brookite TiO2
functional: DD-r2SCANH
lowest direct band-to-band transition energy minus band gap in DD-r2SCANH: 0.00 eV

LiLu2TaO6 (space group No. 14)
functional: r²SCAN
lowest Γ-point phonon frequency excluding acoustic modes (imaginary reported as negative): 54.46 cm-1
orientationally averaged electronic relative permittivity ε_r,∞: 4.158
long-wavelength refractive index n_∞ averaged over polarisation directions: 2.039

Au7InGe2 (space group No. 139)
functional: r²SCAN
L*: 86
CIELAB a*: 3
CIE b*: 7
C* (CIELAB color): 7

RbBi3O4Br2 (space group No. 38)
functional: r²SCAN
average electron effective mass: 0.54 mₑ

ScHf (space group No. 59)
functional: r²SCAN
Sc 3d PDOS at E_F (states/eV/Sc atom): 1.12
Hf 5d PDOS at E_F (states/eV/Hf atom): 1.23

K2ThBr4Cl2 (space group No. 12)
functional: r2SCAN+rVV10
calculated energy gap: 4.6 eV

monoclinic AgO, electrons in the conduction band
functional: r2SCAN with spin–orbit coupling
remark: The undoped crystal's own electrons and holes change the coefficient by 10 μV/K or more up to 10¹⁹ per cm³ at 300 K, up to 10²⁰ at 600 K and up to 10²¹ at 900 K, and the second set's often at heavier doping and lower temperature too. Those values hang on the gap, and on giving electrons and holes the same relaxation time. r2SCAN usually makes a gap too narrow. HSE06 gives these bands a gap of 0.84 eV
maximum power factor divided by relaxation time at 300 K: 23 ×10¹⁰ W/(m K² s)
maximum power factor divided by relaxation time at 600 K: 52 ×10¹⁰ W/(m K² s)
maximum power factor divided by relaxation time at 900 K: 68 ×10¹⁰ W/(m K² s)

CdSnBi2 (space group No. 225)
functional: r2SCAN+rVV10
remark: elastically unstable
ρ: 9.64 g/cm³

TiP2O6F2 (space group No. 164), (0001) facet, F-terminated, with P beneath, from the bulk band edges
functional: r2SCAN+rVV10
conduction band minimum below the vacuum level: 5.4 eV

AcCoH6 (space group No. 166)
functional: r2SCAN with spin–orbit coupling
r2SCAN band gap with spin-orbit coupling: 2.19 eV

Hf4NiN2 (space group No. 63), (131) facet, spin polarization neglected
functional: r²SCAN
surface energy σ: 2.2 J m-2

M-SbOF
functional: HSE
ε_inf: 3.62
refractive index n: 1.90
linear birefringence: 0.117
R (below E_g): 0.097
optical polarizability: 5.38 Å³ per formula unit

Mg5SeS4 (space group I4/mmm)
functional: r²SCAN
highest polar longitudinal optical phonon frequency: 406 cm-1

Ag2CrO2(PO4) (space group No. 12)
functional: r2SCAN+U
net magnetic moment μ: 0.1 μB per atom

Ba6Rh2PdAu (space group No. 146)
functional: r²SCAN
DOS(E_F): 0.66 per eV per atom

IrAgCu2Al4 (space group No. 156), point defect Al_Cu⁰ (13-fold site), 32 atoms/cell
functional: r²SCAN
average outward displacement of the defect's nearest neighbors: 0.029 Å
largest host-atom relaxation distance: 0.062 Å

LaInF6 (space group No. 225)
functional: r²SCAN
compression modulus: 76 GPa

VSi2/CdS(10-10) Schottky junction
functional: r²SCAN
interface energy: 1.63 J m-2

TlTaSi3O9 (space group No. 188)
functional: r²SCAN
Tl 6s orbital occupancy per atom: 1.9
thallium 6s band centre (filled states only, valence band top at zero): -1.90 eV
Tl 6p orbital occupancy per atom: 0.4
thallium 6p band centre (filled states only, valence band top at zero): -2.60 eV
Ta 5d orbital occupancy per atom: 2.3
tantalum 5d band centre (filled states only, valence band top at zero): -4.06 eV

FeBiSbF8 (space group Cm)
functional: GGA-PBEsol
largest atomic spin magnetic moment: 3.452 μ_B
mixing enthalpy with respect to C2/m FeBi2F8 and C2/m FeSb2F8: 6.657 meV atom⁻¹

Gd2S3-type Y2O3
functional: HSE
unit-cell parameter a: 5.951 Å
b-axis length: 3.304 Å
c: 12.93 Å
ρ: 5.899 g/cm³
avg. NN distance r_NN: 2.257 Å
mean interatomic distance between yttrium and its 7 nearest neighbouring atoms: 2.363 Å
observed: Y2O3 (cubic, Ia-3): density = 5.033 g/cm³

NbCrP (space group Pnma)
functional: r²SCAN
closest Cr–P contact distance: 2.33 Å
closest Nb–P contact distance: 2.60 Å

SrMg5Si3 (space group Cmcm)
functional: r²SCAN
average QTAIM charge of Sr: 1.43 e
average QTAIM charge of Mg: 1.52 e
average QTAIM charge of Si: -3.02 e

InS (space group No. 12), temperature: 300 K
functional: r2SCAN+rVV10
grain-interior phonon thermal conductivity parallel to a at 100 nm grain size: 5.1 W/(m K)
grain-interior phonon thermal conductivity parallel to b at 100 nm grain size: 4.2 W/(m K)
intragrain lattice thermal conductivity along c for a grain size of 100 nm: 1.6 W/(m K)